Calculated properties

- ZrMnCoP2 [I-4m2]: r²SCAN unit cell volume (10 atoms) 127.7 Å³
- YSeO3F [P21/m]: PBEsol cell volume (Z = 2) 197.4 Å³
- LiCa2BiO [P4/mmm]: r²SCAN unit cell volume 102.3 Å³, number of atoms in the cell 5
- HfSn2S5Se [P3m1]: LDA cell volume (Z = 1) 196.4 Å³
- TaNbN2 [P-6m2]: r²SCAN unit cell volume 129.0 Å³, number of formula units Z 3
- CsKAu [Pnma]: LDA conventional cell volume (12 atoms) 447.0 Å³, volume per atom 37.25 Å³
- MgSnO3 [R32]: SevenNet-l3i5 (machine-learned potential) unit cell volume (hexagonal axes, Z = 6) 351.5 Å³
- K7NaS4 [P-43m]: LDA unit cell volume 355.5 Å³, number of formula units Z 1
- ScPdIn [Cmcm]: r²SCAN unit-cell volume 228.6 Å³, number of atoms in the cell 12, volume per atom 19.05 Å³
- Co3TeO6 [R3]: r2SCAN+U volume of the unit cell (hexagonal axes, 30 atoms) 324.3 Å³
- Ga3Te2Se [C2/m]: r²SCAN cell volume V 736.3 Å³, number of atoms in the cell 24, volume per atom 30.68 Å³
- HgIn2Te4 [C2]: r²SCAN cell volume (14 atoms) 507.9 Å³, volume per atom 36.28 Å³
- NbS3 [P21/c]: r2SCAN+rVV10 unit-cell volume 614.7 Å³, number of formula units Z 8
- Li6SiWS8 [P-42m]: PET-OMAD-S (machine-learned potential) unit cell volume (Z = 1) 421.6 Å³, volume per atom 26.35 Å³
- CsRbBr2 [R-3m]: r²SCAN unit cell volume (hexagonal axes, 12 atoms) 541.4 Å³
- B2 LuIr [Pm-3m]: PET-MAD (a learned potential that was trained on r2SCAN), at its own relaxed structure and not DFT's unit-cell volume (2 atoms) 36.94 Å³, volume per atom 18.47 Å³
- MgHf3ZrZn [I4/mmm]: PBEsol volume of the unit cell 495.4 Å³, number of formula units Z 4
- MgHgZn2Te4 [Amm2]: PBEsol volume of the unit cell 491.6 Å³, number of atoms in the cell 16
- FeV2O6 [C2/m]: r2SCAN+U cell volume V 203.9 Å³, number of atoms in the cell 18
- Na12(CN2)5 [C2/m]: r2SCAN+rVV10 unit-cell volume 1525 Å³, number of atoms in the cell 108, volume per atom 14.12 Å³
- NiCr [Pmma]: r²SCAN cell volume 43.03 Å³, number of formula units Z 2
- T′-phase La2CuO4: r²SCAN unit cell volume 201.2 Å³, number of atoms in the cell 14, volume per atom 14.37 Å³
- C15 GdFe2 [Fd-3m]: PBEsol unit-cell volume 360.5 Å³, number of formula units Z 8, volume per atom 15.02 Å³
- Ba2CrRuO6 [P-3m1]: r2SCAN+U unit cell volume (10 atoms) 142.6 Å³, volume per atom 14.26 Å³